Computed values

MnGa<sub>2</sub>MoO<sub>8</sub> [Cmmm, #65]; r2SCAN+U; T<sub>MFA</sub>: 15 K; Curie–Weiss temperature: -16 K
CsRb2PtO4 [Immm]; r²SCAN; T<sub>MFA</sub>: 34 K; Curie–Weiss temperature: -34 K
Mn<sub>5</sub>O<sub>8</sub> [C2/m, #12]; r2SCAN+U; T<sub>MFA</sub>: 223 K; Curie–Weiss temperature: -59 K
Ba2YPtO6 [Fm-3m]; r²SCAN; T<sub>MFA</sub>: 235 K; Curie–Weiss temperature: 235 K; magnon bandwidth: 169 meV